Calculated properties

Within DFT-PBEsol, Ba₆SrCa₂Zn₃ (space group Cmm2) is found to have a unit cell volume of 967.1 Å³ and a number of atoms in the cell of 24.

Zr₃NbCN₃ (space group P4/mmm) was studied in MS-PBEl, where its unit cell volume equals 95.35 Å³ and its number of formula units Z equals 1.

Within DFT-r2SCAN, ZnInAlSe₄ (space group I4̄) is found to have a unit cell volume (Z = 2) of 364.3 Å³.

Within DFT-HSE06, Sc3Hf2TiIr6 (space group Cmmm) is found to have a unit cell volume of 399.2 Å³, a number of formula units Z of 2 and a volume per atom of 16.63 Å³.

CaCrSiO₅ (space group C2/c) was studied in r2SCAN+U, where its unit cell volume (Z = 4) equals 352.6 Å³.

Within DFT-PBEsol, MgPd7Au4 (space group P-1) is found to have a unit cell volume (12 atoms) of 185.4 Å³.

Within DFT-PBE, CdS (space group Cmc2₁) is found to have a unit cell volume (8 atoms) of 210.6 Å³.

TiAlO₃ (space group R3c) was studied in MACE-MPA-0 (machine-learned potential), where its unit cell volume (hexagonal axes) equals 288.6 Å³ and its number of formula units Z equals 6.

CsNiCr₂O₈ (space group P1̄) was studied in r2SCAN+U, where its unit cell volume equals 189.4 Å³ and its number of atoms in the cell equals 12.

Within DFT-PBE, V₃Al₂B (space group P4₁32) is found to have a unit cell volume of 309.6 Å³, a number of formula units Z of 4 and a volume per atom of 12.90 Å³.

C₁₄H₁₄Cl₂Sn (space group C2/c) was studied in r2SCAN+rVV10, where its unit cell volume (Z = 4) equals 1328 Å³.

Ge₇S₂Se₂Te₃ (space group R3̄m) was studied in DFT-r2SCAN, where its unit cell volume (hexagonal axes, 42 atoms) equals 975.5 Å³.